First-principles data

Calculations on NH5VSe2O7 in P21/m with r2SCAN+U yield a Weiss constant θ of -7.7 K.
Calculations on V$_{\mathrm{Rh}}$ in La$_2$YRhO$_6$ in P2$_1$/c with r2SCAN with HSE06 band edges (remark: further charges may be stable) yield a zero-phonon line for electron capture in charge state -2 of 2.76 eV, a lattice reorganization energy λ (e⁻ capture, initial q = -2) of 0.67 eV, a mean energy of the phonons coupled to electron capture by a center of charge -2 of 71 meV, a lower-bound estimate of the Huang–Rhys parameter S for electron trapping in charge state -2 of 9.5, a classical CC-diagram barrier to nonradiative electron trapping by a defect of charge -2 of 1.63 eV and a PL peak position for radiative electron capture by the -2 charge state of 2.09 eV.
Calculations on FeIn$_3$ in P4$_2$/mnm with PET-OMat-S (machine-learned potential) yield a second-order elastic constant C$_{44}$ of 52.84 GPa, a maximum zone-centre vibrational frequency of the computational cell of 251.2 cm⁻¹, a Poisson's ratio from the Hill-averaged bulk and shear moduli of 0.278, a polycrystalline longitudinal sound velocity of 4.066 km/s, a polycrystalline shear wave velocity of 2.256 km/s and a Debye temperature Θ$_D$ from the average sound velocity of 270.1 K.
Calculations on Pb$_3$MoO$_6$ in C2/c with r2SCAN+rVV10 yield a D$_{calc}$ of 8.09 g/cm^3, a decomposition energy (negative if stable) of 24 meV/atom and a cohesive energy E$_c$ of 4.93 eV atom⁻¹.
Calculations on O$_{\mathrm{Se}}$ in pyrite-type FeSe$_2$ (in the growth that favours it most) with r2SCAN with HSE06 band edges yield an E$_f$(q = +2, E$_F$ = E$_{VBM}$) of -0.03 eV, an E$_f$(q = +1, E$_F$ = E$_{VBM}$) of 1.49 eV and an E$_f$(q = 0, E$_F$ = E$_{VBM}$) of 2.63 eV.
Calculations on CoRuZnSn in F-43m with r2SCAN yield a magnetic ordering temperature in the mean-field approximation of 425 K, a Weiss constant θ of -419 K, a total magnon bandwidth W$_{mag}$ of 330 meV and a maximum magnon propagation speed of 180 km/s.
With r2SCAN+U, we obtain for Ba$_3$Ti$_2$VO$_9$ in C2/m an energy above the ground-state hull of 29 meV/atom and a D$_{calc}$ of 6.12 g/cm^3.
Calculations on MgPb$_4$Te$_2$S$_2$Se in C2/m with r2SCAN+rVV10 yield a hole effective mass (harmonic mean over directions) of 0.182 m₀.
With HSE06, we obtain for K$_2$U(PO$_4$)$_2$ in P-3 a computed bandgap of 3.56 eV.
With r2SCAN+rVV10 shifted to the HSE06 gap, we obtain for C8H8O in P21/c a refractive index (589 nm, 8° from c) of 1.61, a n$_b$(589 nm) of 1.78 and a refractive index nearly perpendicular to (100) at a wavelength of 589 nm of 1.94.
With r2SCAN+U+rVV10, we obtain for FeTiSnO6 in P-421m an atomic volume of 10.8 Å³/atom.
Calculations on Si0.71875Ge0.28125/Si0.15625Ge0.84375 on Si0.625Ge0.375(001) with HSE06+SOC yield a conduction band lineup (Si$_{0.15625}$Ge$_{0.84375}$ measured from Si$_{0.71875}$Ge$_{0.28125}$) of 0.323 eV, a valence band lineup (Si$_{0.71875}$Ge$_{0.28125}$ measured from Si$_{0.15625}$Ge$_{0.84375}$) of -0.548 eV, a computed bandgap of Si$_{0.71875}$Ge$_{0.28125}$ of 0.959 eV and a computed bandgap of Si$_{0.15625}$Ge$_{0.84375}$ of 0.735 eV.